First-principles data

## monoclinic ZrO<sub>2</sub> (P2<sub>1</sub>/c, #14), hydrogen at an interstitial site neighboring fluorine at an interstitial site
HSE06 results
remark: F_i–H_i can rearrange into a lower defect
transition level above valence band (+1/0): 0.93 eV
transition level below conduction band (+1/0): 4.27 eV
transition level above valence band (0/-2): 4.36 eV
transition level below conduction band (0/-2): 0.85 eV

## HfLiRbS<sub>3</sub> (Cmcm, #63), hydrogen at an interstitial site
HSE06 results
transition level above valence band (+1/-1): 2.01 eV
transition level below conduction band (+1/-1): 0.50 eV

## CsHoZnTe3 (Cmcm), interstitial H
r2SCAN+rVV10 with HSE06 band edges results
remark: further charges may be stable; 4f levels left out
transition level above valence band (+1/-1): 0.90 eV
transition level below conduction band (+1/-1): 1.17 eV

## PbCa<sub>2</sub> (Pnma, #62), hydrogen at an interstitial site
HSE06 results
transition level above valence band (0/-1): 0.00 eV
transition level below conduction band (0/-1): 0.36 eV

## beta-Ga<sub>2</sub>O<sub>3</sub> (C2/m, #12), lithium on the gallium site neighboring chlorine on the oxygen site
r²SCAN results
remark: the host may rearrange around Cl_O–Li_Ga(+2)
transition level above valence band (+2/+1): -0.49 eV

## BeCd<sub>3</sub>S<sub>4</sub> (I-42m, #121), cadmium antisite on the sulfur site
r2SCAN with HSE06 band edges results
transition level above valence band (+2/+1): 1.82 eV
transition level below conduction band (+2/+1): 0.88 eV
transition level above valence band (+1/0): 2.13 eV
transition level below conduction band (+1/0): 0.58 eV

## ordered BeTe<sub>0.5</sub>Se<sub>0.5</sub> (I-42d, #122), fluorine on the selenium site
r2SCAN with HSE06 band edges results
transition level above valence band (+1/0): 2.14 eV
transition level below conduction band (+1/0): 0.81 eV
transition level above valence band (0/-1): 2.17 eV
transition level below conduction band (0/-1): 0.78 eV

## KCa<sub>4</sub>B<sub>3</sub>O<sub>9</sub> (Ama2, #40), oxygen self-interstitial
HSE06 results
remark: further charges may be stable
transition level above valence band (0/-2): 2.49 eV
transition level below conduction band (0/-2): 4.00 eV

## Ta<sub>2</sub>MgO<sub>6</sub> (Pbcn, #60), fluorine on the oxygen site, 8d site (0.08, 0.12, 0.59)
r2SCAN with HSE06 band edges results
transition level above valence band (+1/0): 4.35 eV
transition level below conduction band (+1/0): 1.41 eV

## GaInO<sub>3</sub> (R-3, #148), gallium antisite on the indium site
DD-RSH-CAM results
transition level above valence band (+2/+1): 0.76 eV
transition level below conduction band (+2/+1): 3.73 eV
transition level above valence band (+1/0): 1.51 eV
transition level below conduction band (+1/0): 2.98 eV

## In<sub>2</sub>S<sub>3</sub> (R-3c, #167), zinc on the indium site
HSE06 results
transition level above valence band (+3/-1): 0.75 eV
transition level below conduction band (+3/-1): 0.65 eV

## Mo<sub>3</sub>Bi<sub>10</sub>O<sub>24</sub> (C2, #5), carbon on the oxygen site, direct coordinates 0.18 0.14 0.84, Wyckoff symbol 4c
r2SCAN with HSE06 band edges results
remark: further charges may be stable
transition level above valence band (+4/+2): 2.21 eV
transition level below conduction band (+4/+2): 1.60 eV
transition level above valence band (+2/-2): 2.22 eV
transition level below conduction band (+2/-2): 1.60 eV

## Sc<sub>2</sub>Te<sub>3</sub> (Fddd, #70), hydrogen at an interstitial site
r2SCAN+rVV10 with HSE06 band edges results
transition level above valence band (+1/-1): 0.31 eV
transition level below conduction band (+1/-1): 0.29 eV

## ordered Ga<sub>0.25</sub>Al<sub>0.75</sub>N (Cm, #8), magnesium on the gallium site
r2SCAN with HSE06 band edges results
remark: further charges may be stable
transition level above valence band (0/-1): 0.95 eV
transition level below conduction band (0/-1): 3.94 eV

## ordered Sc<sub>2</sub>Se<sub>0.5</sub>S<sub>2.5</sub> (C2/m, #12), fluorine on the selenium site
r2SCAN with HSE06 band edges results
transition level above valence band (+1/0): 0.97 eV
transition level below conduction band (+1/0): 0.02 eV

## Sc2GeTe4 (C2/m), Sc on Ge's site
DD-RSH-CAM results
transition level above valence band (+1/0): 0.76 eV
transition level below conduction band (+1/0): 0.00 eV

## Al<sub>4</sub>Sc<sub>2</sub>Ba<sub>6</sub>O<sub>15</sub> (P2/c, #13), magnesium on the aluminum site, Wyckoff site 4g, x = 0.25, y = 0.25, z = 0.05
HSE06 results
remark: further charges may be stable
transition level above valence band (0/-1): 0.73 eV
transition level below conduction band (0/-1): 4.64 eV

## ordered BeTe<sub>0.5</sub>S<sub>0.5</sub> (I-42d, #122), vanadium on the beryllium site
HSE06 results
transition level above valence band (+1/0): 0.87 eV
transition level below conduction band (+1/0): 2.13 eV
transition level above valence band (0/-1): 2.93 eV
transition level below conduction band (0/-1): 0.06 eV

## Zn<sub>3</sub>Se<sub>2</sub>S (Cc, #9), sulfur antisite on the zinc site, at (0.02, 0.42, 0.01), Wyckoff 4a
r2SCAN with HSE06 band edges results
transition level above valence band (-1/-2): 1.85 eV
transition level below conduction band (-1/-2): 0.82 eV

## Te (R-3, #148), copper at an interstitial site
HSE06 results
transition level above valence band (+1/-1): 0.59 eV
transition level below conduction band (+1/-1): 0.30 eV

## CuAu-I ordered In<sub>0.5</sub>Ga<sub>0.5</sub>As, hydrogen at an interstitial site
HSE06 results
transition level above valence band (+1/0): 0.70 eV
transition level below conduction band (+1/0): 0.00 eV

## 4H-SiC (P6<sub>3</sub>mc, #186), hydrogen at an interstitial site neighboring a silicon antisite on the carbon site
r²SCAN results
transition level above valence band (+1/-1): 1.46 eV

## α-quartz SiO<sub>2</sub>, copper at an interstitial site neighboring nitrogen on the oxygen site
PBE0 results
transition level above valence band (+2/+1): 1.08 eV
transition level above valence band (+1/0): 3.29 eV

## Mg<sub>3</sub>Ba<sub>2</sub>F<sub>10</sub> (C2/m, #12), lithium on the magnesium site, Wyckoff 4i, at 0.32 0 0.98 in direct coordinates
r2SCAN with HSE06 band edges results
remark: further charges may be stable
transition level above valence band (0/-1): 2.76 eV
transition level below conduction band (0/-1): 6.73 eV